{"formula": "Mo3Rh2Ni", "sg": "P-6m2", "xc": "vdW-DF-cx", "remark": "doubtful: it includes the strain energy of another functional's geometry", "heat of formation [eV atom⁻¹]": 0.0}
{"formula": "BaAgS2", "sg": "P4/mmm", "xc": "r²SCAN+rVV10", "resistivity–mean free path product along the worst axis [×10⁻¹⁶ Ω m²]": 936}